First-principles data

According to DFT (r2SCAN), Cs$_{3}$AsTe$_{3}$ (space group P2$_{1}$3, No. 198) has a cell volume (28 atoms) of 1440 Å³.